## stibnite antimony trisulfide
GGA-PBE results
highest Γ phonon frequency (with NAC): 331 cm⁻¹